Simulation summary

According to DFT-PBE, Cs2RbLaF6 in P2_1/c has a unit cell volume of 502.2 Å³, a number of formula units Z of 2 and a volume per atom of 25.11 Å³.
At the DFT-HSE06 level, HgSbAs in P3m1 shows a unit cell volume (3 atoms) of 82.23 Å³ and a volume per atom of 27.41 Å³.
At the DFT-r2SCAN level, Be4SiN4 in P-43m shows a unit cell volume of 65.34 Å³ and a number of formula units Z of 1.
According to DFT (LDA), B5P2As2Sb in R3m has a unit cell volume (hexagonal axes, 30 atoms) of 398.4 Å³.
According to rVV10, Sb2S2Se in R-3m has a unit cell volume (hexagonal axes) of 393.6 Å³, a number of atoms in the cell of 15 and a volume per atom of 26.24 Å³.
According to DFT-r2SCAN, Ca2NiCu in R3m has a unit cell volume (hexagonal axes, Z = 3) of 308.7 Å³.
At the DFT-HSE06 level, Sc4PdAg in Cmmm shows a unit cell volume (Z = 2) of 258.9 Å³ and a volume per atom of 21.57 Å³.
At the r2SCAN+rVV10 level, C8H8CuN6O4 in P2_1/c shows a unit cell volume (Z = 2) of 530.3 Å³.
According to vdW-DF2, Ag4Au4Sn in Imm2 has a unit cell volume of 384.9 Å³ and a number of formula units Z of 2.
According to DFT-PBEsol, CaPbAl2O5 in Cm has a unit cell volume (Z = 4) of 429.4 Å³.
At the DFT-r2SCAN level, Eu2O2S in P-3m1 shows a unit cell volume (Z = 1) of 87.93 Å³ and a volume per atom of 17.59 Å³.
At the GFN1-xTB (tight binding) level, ordered BeTe0.25Se0.75 in P-43m shows a unit cell volume (8 atoms) of 145.6 Å³ and a volume per atom of 18.19 Å³.